Simulation summary

At the HSE06 level, TiRb<sub>2</sub>Cl<sub>4</sub>Br<sub>2</sub> (space group I4/mmm) shows a formation energy of -1.88 eV/atom. According to HSE06, PtIrMo<sub>6</sub> (space group P4/mmm) (remark: doubtful: it includes the strain energy of another functional's geometry) has a formation energy of 0.01 eV/atom. According to r2SCAN, La3Mg3Ir (space group Fd-3m) has a formation energy of -0.39 eV/atom. At the r2SCAN level, Cu<sub>3</sub>GdPb<sub>2</sub>Sr<sub>2</sub>O<sub>8</sub> (space group P4/mmm) shows a formation energy of -1.90 eV/atom. According to r2SCAN, Sc<sub>6</sub>Ge<sub>2</sub>BiTe<sub>3</sub> (space group C2/m) has a formation energy of -1.16 eV/atom. According to r2SCAN+rVV10, PtC<sub>10</sub>N<sub>2</sub>H<sub>8</sub>Br<sub>2</sub>Cl<sub>2</sub> (space group P-1) has a formation energy of -0.09 eV/atom. At the HSE06+D3 level, MnWO4(SeO3) (space group P-3) shows a formation energy of -1.47 eV/atom. According to r2SCAN+rVV10, Ca<sub>2</sub>Fr<sub>3</sub>I<sub>2</sub>Cl<sub>5</sub> (space group I4/mmm) has a formation energy of -2.41 eV/atom.